Calculated properties

Cr4Cu2CN [Pmm2] was studied in DFT (PBEsol), where its volume of the conventional unit cell (Z = 1) equals 81.15 Å³ and its volume per atom equals 10.14 Å³.
Within hybrid DFT (HSE06), Zr2Ni2Sn [Cmmm] is found to have a unit-cell volume (10 atoms) of 174.2 Å³.